DFT results

When holes in Mg2ZrO4 in C2/m is calculated with r2SCAN + SOC, the Seebeck coefficient at 600 K (doping 1e+18 per cm³) is 721 μV/K, the Seebeck coefficient at 600 K (doping 1e+19 per cm³) is 523 μV/K, the Seebeck coefficient at 600 K (doping 1e+20 per cm³) is 331 μV/K and the Seebeck coefficient at 600 K (doping 1e+21 per cm³) is 180 μV/K.
We ran DFT-r2SCAN on Sm2Mo3O12 in C2/c and found that its elastic constant (C46) is -3.2 GPa.
When Ru2Si on AlGaSb2(001) is calculated with r2SCAN with HSE06 band edges (remark: this method failed a lab check: a barrier's change between two contacts on one III–V crystal; this method failed a lab check: a barrier's change between two nitrides or other such compounds on Si or Ge), the electron barrier is 0.54 eV and the hole barrier is 0.31 eV.
We ran DFT-r2SCAN on Nb₄Ru₄Ir in I4/mmm and found that its field gradient Vzz (Nb) is 3.14 ×10²¹ V/m², its field gradient's asymmetry (Nb) is 0.39, its quadrupole coupling size (Nb) is 24.3 MHz, its highest NQR line (Nb) is 4.00 MHz, its field gradient Vzz (Ru) is -3.10 ×10²¹ V/m² and its field gradient's asymmetry (Ru) is 0.75.
We ran r2SCAN+U+rVV10 on Cs₂LiTiCl₆ in Immm and found that its nearest neighbours (Ti–Cl) is 2.44 Å, its nearest neighbours (Li–Cl) is 2.59 Å and its nearest neighbours (Cs–Cl) is 3.56 Å.
We ran DFT-r2SCAN on URhSi₂ in Pnma and found that its calculated band gap is 0.00 eV.
When Na2TlInF6 in R3 (+4.5% shear strain between [0001] and [11-20]) is calculated with DFT-r2SCAN, the lowest optical phonon at the zone centre (negative if imaginary) is 50.39 cm⁻¹, the mean electronic relative permittivity is 2.358 and the long-wavelength refractive index (mean over directions) is 1.536.
We ran DFT-HSE06 on RbCN in Pmmn (with the lattice vectors of KCN) and found that its calculated band gap is 6.58 eV.
We ran DFT-r2SCAN on Sc₂Mn₂GeSiC in Cm and found that its bulk modulus is 105 GPa.
We ran r2SCAN+rVV10 on cubic indium phosphide (110) deposited on monoclinic hafnium trisulfide (001) and found that its work of separation is 0.238 J/m², its shortest distance across is 3.26 Å and its interface dipole is 0.180 eV.
We ran DFT-r2SCAN on LiHgPS₄ in I4̄ and found that its field gradient Vzz (Li) is 0.02 ×10²¹ V/m², its field gradient's asymmetry (Li) is 0.00, its quadrupole coupling size (Li) is 0.020 MHz, its highest NQR line (Li) is 0.010 MHz, its field gradient Vzz (P) is 0.31 ×10²¹ V/m² and its field gradient's asymmetry (P) is 0.00.
We ran r2SCAN+rVV10 on RbLiCe₂Se₄ in Cmcm and found that its magnetic moment is 0.00 μB per atom.
When an interstitial Si atom in 2H-tungsten(IV) sulfide in P6₃/mmc is calculated with r2SCAN+rVV10 with HSE06 band edges, the zero phonon line (hole capture at charge +1) is 0.82 eV, the relaxation energy (hole capture at charge +1) is 0.03 eV, the emission peak if radiative (hole capture at charge +1) is 0.79 eV and the emission width at 300 K (hole capture at charge +1) is 0.09 eV.
When K₂PuHfSe₄ in P2/m is calculated with r2SCAN+rVV10, the formation energy is -1.65 eV per atom.
When Bi2O3 in Pbcn is calculated with DFT-r2SCAN, the highest polar longitudinal frequency is 595 cm-1.
When C₆H₈MnN₁₀O₂ in Aea2 is calculated with r2SCAN+rVV10, the highest phonon frequency is 3346 cm-1, the highest longitudinal phonon frequency at gamma is 3346 cm-1, the mean phonon frequency is 1004 cm-1, the Debye temperature of the mean phonon frequency is 1926 K, the widest phonon gap is 1342 cm-1 and the zero point energy is 186.7 meV/atom.
We ran DFT-r2SCAN on BaTl4 in C2/m and found that its bulk modulus is 31 GPa.
We ran r2SCAN+rVV10 and r2SCAN on ordered GeTe₀.₅Se₀.₅ in R3m and found that its elastic constant (C11) is 77.4 GPa, its elastic constant (C12) is 31.0 GPa, its elastic constant (C13) is 17.8 GPa, its elastic constant (C33) is 28.8 GPa, its elastic constant (C44) is 11.6 GPa and its elastic constant (C14) is -3.4 GPa.
When Au₃Ag₅ in I4̄m2 is calculated with DFT-HSE06 (remark: doubtful: it includes the strain energy of another functional's geometry), the formation energy is -0.05 eV per atom.
When Zr₂N (310) in P4₂/mnm is calculated with DFT-r2SCAN, the work function is 3.75 eV.
We ran DFT-r2SCAN on Sc₂InGe in P2₁/m and found that its plasma frequency is 3.29 eV, its rms Fermi velocity is 3.63 ×10⁵ m/s, its resistivity times mean free path is 17.3 ×10⁻¹⁶ Ω m², its lowest plasma frequency is 2.23 eV, its highest plasma frequency is 4.48 eV and its resistivity times mean free path along best axis is 9.54 ×10⁻¹⁶ Ω m².
When CsMnTe₂ in C2/m is calculated with r2SCAN+rVV10, the sizes of spin moments (with spin-orbit coupling, Mn) is 3.93 μB.
When In₂TeO₆ (indium tellurate) in P321 (calculated at 600 K) is calculated with DFT-r2SCAN, the frequency below which heat is carried in 100 nm grains (50%) is 62 cm-1 and the frequency below which heat is carried in 100 nm grains (90%) is 168 cm-1.
When Rb2Hg3I8 in Cm is calculated with r2SCAN+rVV10, the mean Bader basin volume (Rb) is 30.3 Å³, the mean Bader basin volume (Hg) is 27.7 Å³ and the mean Bader basin volume (I) is 49.9 Å³.